Simulation summary

Within r²SCAN, the Hf-Co-Rh-Al compound Hf3Co2RhAl3 in P-62m is found to have a log-log slope of magnetic moment versus volume of 3.10 and a bulk modulus of elasticity of 152 GPa.

Within r²SCAN, Y3FeSi3 in C2/m is found to have a log-log slope of magnetic moment versus volume of 0.91 and a bulk modulus of elasticity of 91.8 GPa.